DFT results

rhombohedral BaTiO3 in R3m was studied in DFT-r2SCAN, where its strongest infrared line equals 243 cm-1, its strongest infrared line's intensity equals 4654 km/mol, its total infrared intensity equals 8028 km/mol and its highest polar longitudinal frequency equals 708 cm-1.
Within r2SCAN+U, monoclinic SrCoRuO₅ in C2/c is found to have a volume of 12.9 Å³ per atom.
Within r2SCAN+U, P2-NaCoO2 in P63/mmc is found to have a hole mass (in the ab plane) of 3.5 m_e and a hole mass (along c) of 3.0 m_e.
monoclinic Ni₂CoS₆ in C2/m was studied in r2SCAN+rVV10, where its mean Bader charge (Ni) equals 0.72 e, its mean Bader charge (Co) equals 0.78 e and its mean Bader charge (S) equals -0.37 e.
tetragonal NaP₇ in I4₁/acd was studied in DFT-r2SCAN, where its mean Bader charge (Na) equals 0.86 e and its mean Bader charge (P) equals -0.12 e.
C6H10Cl2N2 in C2/c was studied in r2SCAN+rVV10, where its energy of formation equals -0.29 eV per atom.
Within r2SCAN + spin-orbit coupling, orthorhombic Ta₃MnFe₂ in Cmmm is found to have a magnetic anisotropy constant of 1.96 MJ/m³, a magnetic anisotropy energy of 0.52 meV per magnetic atom, a magnetic anisotropy field of 18 T, a magnetic hardness parameter of 5.88, a bound on the energy product of 14 kJ/m³ and a spin magnetisation of 0.27 T.
Within DFT-r2SCAN, orthorhombic NaGe₂N₃ in Cmc2₁ (remark: signs depend on the cell's orientation) is found to have a piezoelectric stress coefficient (e15) of 0.42 C/m², a piezoelectric stress coefficient (e24) of 0.04 C/m², a piezoelectric stress coefficient (e31) of 0.41 C/m², a piezoelectric stress coefficient (e32) of 0.14 C/m² and a piezoelectric stress coefficient (e33) of -0.57 C/m².
AuBi2 in Fm-3m was studied in r2SCAN+rVV10, where its permittivity at 633 nm (ε1) equals -3.1 and its permittivity at 633 nm (ε2) equals 45.
orthorhombic Co₃RuGa₄ in Pmmm was studied in DFT-r2SCAN, where its log moment slope with log volume equals 4.41 and its hydrostatic bulk modulus equals 178 GPa.
Within r2SCAN+rVV10 shifted to the HSE06 gap, RbKPb2Sb2 in P3m1 is found to have a refractive index at 589 nm (across c) of 4.51 and a refractive index at 589 nm (along c) of 2.84.
Within DFT-HSE06, MgSiF6 in R-3 is found to have a theoretical least direct gap of 10.41 eV and a theoretical band gap with spin-orbit coupling of 10.40 eV.